{"compound": "Mn2S3", "space_group": "R-3c, no. 167", "method": "PBEsol", "unit cell volume (hexagonal axes) [Å³]": 435.1, "number of formula units Z": 6, "volume per atom [Å³]": 14.50}
{"compound": "CrTiN2", "space_group": "P-6m2, no. 187", "method": "PBE", "unit cell volume [Å³]": 41.66, "number of formula units Z": 1, "volume per atom [Å³]": 10.42}
{"compound": "Mg2SiTe4", "space_group": "I-42m, no. 121", "method": "rVV10", "cell volume V [Å³]": 487.7, "number of formula units Z": 2, "volume per atom [Å³]": 34.83}
{"compound": "HfZr2VAl3", "space_group": "P-6m2", "method": "r2SCAN", "cell volume V (7 atoms) [Å³]": 128.9}
{"compound": "C5H8Te3", "space_group": "C2/c, no. 15", "method": "PET-MAD-S 1.6+D3(BJ) (machine-learned potential)", "conventional cell volume (64 atoms) [Å³]": 1013}
{"compound": "Al21Pd8", "space_group": "I4_1/a, no. 88", "method": "r2SCAN", "unit-cell volume [Å³]": 1799, "number of formula units Z": 4, "volume per atom [Å³]": 15.51}
{"compound": "ZnIr4Ca2Ge3", "space_group": "P-4m2, no. 115", "method": "HSE06", "cell volume (Z = 1) [Å³]": 178.2, "volume per atom [Å³]": 17.82}
{"compound": "TaYS4", "space_group": "P2/c, no. 13", "method": "PBEsol", "volume of the unit cell (12 atoms) [Å³]": 252.7}
{"compound": "AlGaPt2Zr2", "space_group": "Amm2, no. 38", "method": "r2SCAN", "volume of the unit cell [Å³]": 206.4, "number of atoms in the cell": 12}
{"compound": "Ga2InN3", "space_group": "Imm2, no. 44", "method": "PBE+D3", "conventional cell volume [Å³]": 156.2, "number of atoms in the cell": 12}
{"compound": "As2Se3", "space_group": "C2/m, no. 12", "method": "PBE+D3(BJ)", "conventional cell volume [Å³]": 458.0, "number of atoms in the cell": 20, "volume per atom [Å³]": 22.90}
{"compound": "NiCo7", "space_group": "Im-3m, no. 229", "method": "r2SCAN", "unit cell volume [Å³]": 175.0, "number of atoms in the cell": 16}